{"formula": "glassy La20Al20O60 (at.%)", "case": "V_Al, mean over sites, Fermi level at the valence band's top, against fcc Al", "xc": "r²SCAN", "remark": "the same calculation in HSE06 failed its lab check; a learned potential made the glass", "formation energy of the -1 charge state [eV]": 10.43, "formation energy of the -2 charge state [eV]": 11.87, "formation energy of the -3 charge state [eV]": 12.65}
{"formula": "amorphous La2Si2O7", "case": "F on O's site, mean over sites, Fermi level at the valence band's top, against F2 molecules and O2 molecules", "xc": "HSE", "remark": "this method failed its lab check; a learned potential made the glass", "formation energy of the +1 charge state [eV]": -4.02}